Calculated properties

Compound & Space group & System & Method & Remark & Result \\
\hline
Cs3WBr8 & Cmc21 & - & r2SCAN+U+rVV10 & - & convex hull distance ΔE$_{hull}$ 96 meV/atom; density ρ 4.59 g cm⁻³ \\
cadmium diarsenide & I4$_{1}$22 & - & r2SCAN+rVV10 and r2SCAN & signs depend on the cell's orientation & d$_{14}$ -5.8 pC/N \\
MgTe2O5 & Pbcn & at 600 K & DFT-r2SCAN & - & 50% quantile of the κ$_{L}$-weighted phonon frequency distribution 44 cm^-1; 90% quantile of the κ$_{L}$-weighted phonon frequency distribution 224 cm^-1 \\
Sr$_{2}$RhPdN & P4/mmm & - & DFT-r2SCAN & - & electric field gradient V$_{zz}$ at N -4.54 ×10²¹ V/m²; N-site field-gradient asymmetry parameter 0.00; magnitude of the N quadrupole coupling constant 2.24 MHz; frequency of the uppermost N NQR line 1.68 MHz \\
ScHfPTe & R3m & - & DFT-r2SCAN & - & bulk modulus K 95 GPa \\
FePtPd$_{2}$ & P3m1 & cell parameters taken from FeCoPd$_{2}$ & DFT-r2SCAN & - & magnetic moment per atom 0.96 μ_B/atom \\
Cd$_{4}$ZnS$_{5}$ & R3m & F$_\text{S}$, under growth conditions most conducive to the defect, on the 3a site at (0, 0, 0.65) & r2SCAN with HSE06 band edges & further charges may be stable & formation energy (charge +1, Fermi level at VBM) -0.73 eV; formation energy (charge -1, Fermi level at VBM) 3.28 eV \\
face-centered cubic silver(100) on monoclinic SrBi$_{2}$O$_{4}$(100) & - & - & r2SCAN+rVV10 & - & shortest distance across the interface 2.95 angstrom; interface dipole potential step ΔV 1.25 eV \\
K$_{3}$BiPu$_{2}$S$_{6}$ & C2/m & - & r2SCAN+rVV10 & - & heat of formation -1.64 eV/atom \\
Ge$_{7}$F$_{16}$ & Cc & - & r2SCAN+rVV10 & - & Ge 4s orbital occupancy per atom 1.5; centre of gravity of the occupied Ge 4s states with respect to the top of the valence band -3.80 eV; Ge 4p orbital occupancy per atom 0.9; centre of gravity of the occupied Ge 4p states with respect to the top of the valence band -3.68 eV; F 2p orbital occupancy per atom 5.6; centre of gravity of the occupied F 2p states with respect to the top of the valence band -3.85 eV \\
K2ThMo3O12 & C2/c & - & DFT-r2SCAN & - & elastic stiffness C11 79.4 GPa; elastic stiffness C12 28.9 GPa; elastic stiffness C13 22.6 GPa; elastic stiffness C22 53.5 GPa; elastic stiffness C23 20.8 GPa; elastic stiffness C33 83.5 GPa \\
interface between lanthanum disilicide and InAlAs$_{2}$(001) & - & - & DFT-r2SCAN & - & interface energy -0.39 J m-2 \\
K18VAs5S24 & P-4 & - & DFT-HSE06 & - & heat of formation -1.01 eV/atom \\
C$_{6}$H$_{2}$PO$_{2}$F$_{5}$ & P2$_{1}$ & V$_\text{O}$, under growth conditions most conducive to the defect, on the 2a site at (0.26, 0.17, 0.03) & r2SCAN+rVV10 with HSE06 band edges & - & defect formation enthalpy with the Fermi energy at midgap 1.59 eV \\
KPaV2O8 & P-3m1, no. 164 & - & DFT-r2SCAN & - & electric field gradient V$_{zz}$ at V -2.78 ×10²¹ V/m²; V-site field-gradient asymmetry parameter 0.00; magnitude of the V quadrupole coupling constant 3.49 MHz; frequency of the uppermost V NQR line 0.748 MHz \\
Tc$_{2}$Co$_{3}$Al & Cmmm & - & DFT-r2SCAN & - & minimum anti-site pair energy 0.15 eV \\